tetragonal Ni3Co4Mn (#115); PBEsol; conventional cell volume: 84.54 Å³; number of formula units Z: 1
monoclinic HfAlO3F (#7); r2SCAN; volume of the unit cell: 130.1 Å³; number of formula units Z: 2
tetragonal Ga2ZnAgSr (#119); vdW-DF-cx; cell volume: 206.4 Å³; number of atoms in the cell: 10
monoclinic RuMgGe2O6 (#12); MACE-MPA-0 (machine-learned potential); unit cell volume (20 atoms): 225.1 Å³